DFT results

At the rev-vdW-DF2 level, a two-dimensional structure of HfSSe [C2/c, no. 15] (number of layers: 2) (remark: doubtful) shows an effective mass of electrons of 0.40 mₑ.